La₄PtRhTe₂ (P2/m, #10); r²SCAN+rVV10; volume: 30.3 Å³/atom
Mg₂O₄Zr (C2/m, #12), electrons as charge carriers; r²SCAN+SOC; Seebeck coefficient at 600 K (doping 1e+18 per cm³): -619 μV/K; Seebeck coefficient at 600 K (doping 1e+19 per cm³): -422 μV/K; Seebeck coefficient at 600 K (doping 1e+20 per cm³): -236 μV/K; Seebeck coefficient at 600 K (doping 1e+21 per cm³): -105 μV/K
Rb₂Ni(H₂P₂O₇)₂·2H₂O (P-1, #2); r²SCAN+U; electron mass (at 4° from a): 19 m_e; electron mass (at 24° from the normal to the ab plane): 43 m_e
cubic F₃Sc, native scandium interstitial; r²SCAN with HSE06 band edges; zero phonon line (hole capture at charge +2): 6.10 eV; relaxation energy (hole capture at charge +2): 2.02 eV; mean phonon energy (hole capture at charge +2): 42 meV; classical barrier to nonradiative capture (hole capture at charge +2): 2.07 eV; emission peak if radiative (hole capture at charge +2): 4.08 eV; emission width at 300 K (hole capture at charge +2): 0.84 eV
Mg₂Ni₃O₈ (C2/m, #12); r²SCAN+U; mean phonon frequency (Mg): 299 cm-1; mean phonon frequency (Ni): 378 cm-1; mean phonon frequency (O): 503 cm-1
In₆MgY₅ (Immm, #71); r²SCAN; states at the Fermi level per eV per atom of its element (Y 4d): 0.88; states at the Fermi level per eV per atom of its element (In 5s): 0.036; states at the Fermi level per eV per atom of its element (In 5p): 0.26
CoAl(110) [Pm-3m]/BAs(110) [F-43m]; r²SCAN+rVV10 with HSE06 band edges (remark: this method failed a lab check: a barrier's change between two metals on one substrate); electron barrier: 1.27 eV; hole barrier: 0.48 eV
CuMnTeO6 (P42nm), at 600 K; r²SCAN+U; lattice thermal conductivity within one 100 nm grain (a): 3.8 W/(m K); lattice thermal conductivity within one 100 nm grain (b): 3.8 W/(m K); lattice thermal conductivity within one 100 nm grain (c): 4.4 W/(m K)
La₄O₁₃Si₃Sr (P6₃, #173); r²SCAN; electronic permittivity: 3.51; ionic permittivity: 11.9; refractive index: 1.87; birefringence: 0.020; reflectance below the gap: 0.092; electronic polarisability: 32.1 Å³ per formula unit; vs lab value: La4O13Si3Sr (P63/m): refractive index = 1.792 (single crystal, in the basal plane, Nd-doped laser crystal)
GaN covered by a-Ti₀.₉P₀.₁O₂.₀₅; r²SCAN with hybrid band edges (remark: a learned potential made the glass; this method failed a lab check: barrier for electrons); electron barrier: 0.853 eV
Ga₂Mg₂Ni (C2/m, #12); r²SCAN; resistivity times mean free path along worst axis: 16.7 ×10⁻¹⁶ Ω m²
RbS₄Sm (P4/nbm, #125); HSE (remark: 4f levels left out); calculated least direct gap: 2.42 eV
Cu₃Sc₂Y₃ (Immm, #71); r²SCAN; superconducting gap: 0.17 meV; gap spread: 56 %; London penetration depth: 71 nm; coherence length: 270 nm; Sommerfeld coefficient with phonon enhancement: 24 mJ/(K² mol of formula units); states of both spins at Fermi level: 0.85 per eV per atom
BaEu₄Y₄ (I4/mmm, #139); GGA-PBEsol; net moment: 3.34 μB/atom
LaOsSi₃ (I4mm, #107); r²SCAN; electrons per atom (filled shells, La 5d): 2.3; band centre from the Fermi level (filled shells, La 5d): -3.07 eV; electrons per atom (filled shells, La 4f): 0.2; band centre from the Fermi level (filled shells, La 4f): -1.88 eV; electrons per atom (filled shells, Os 5d): 7.3; band centre from the Fermi level (filled shells, Os 5d): -2.83 eV
MnSnF4 (P-1); r²SCAN+U; field gradient Vzz (Sn): -19.1 ×10²¹ V/m²; field gradient's asymmetry (Sn): 0.33